Simulation summary

| compound | space group | theory | calculated least direct gap [eV] | calculated band gap with spin-orbit coupling [eV] | calculated least direct gap with spin-orbit coupling [eV] |
|---|---|---|---|---|---|
| orthorhombic ZnSnN2 | Pna21 | HSE06 | 1.34 | 1.34 | 1.34 |
| W2AlTlO8 | #164 | HSE06 | 6.18 | 5.94 | 6.04 |